First-principles data

compound & symmetry & theory & result \\
\hline
Ca2Pd3Ge2 & Pmma & r2SCAN & formation energy relative to the convex hull 73 meV/atom; cohesive energy of the solid 4.20 eV per atom; density of states at the Fermi level 0.41 per eV per atom; unrenormalized Sommerfeld coefficient γ0 6.86 mJ/(mol K²); crystal density 6.32 g cm⁻³ \\
tetragonal W2Ru5Ir & I4/mmm, no. 139 & r2SCAN & formation energy relative to the convex hull 50 meV/atom; cohesive energy of the solid 6.91 eV per atom; density of states at the Fermi level 0.71 per eV per atom; unrenormalized Sommerfeld coefficient γ0 13.36 mJ/(mol K²); crystal density 15.65 g cm⁻³; E_form (SOC) -0.091 eV per atom \\